Al₂Ru₃Ge₄ (Cmcm) | r2SCAN | net moment per formula unit 0.00 μB
RuTi₃ (Fm3̄m) | r2SCAN (remark: other calculations of this phase find no net moment) | net moment 2.87 μB/formula unit
MoIr3Co2 (P-1) | LDA (remark: another spin order may be lower) | net magnetic moment 1.41 μB per formula unit
WFe4CoAl4 (P4/m) | r2SCAN | total spin moment 0.00 μB per formula unit
YNi5Si2 (Immm) | r2SCAN | magnetic moment 0.00 μB/formula unit
WVSe4 (P-6m2) | LAK | total magnetic moment per formula unit 0.99 μB
Ti₂BaSe₅ (P2₁/m) | r2SCAN | total magnetic moment 0.00 μB/formula unit
V₃Li₅O₆F₂ (Pmma) | r²SCAN+U (remark: the magnetic order is undecided) | net moment 2.00 μB per formula unit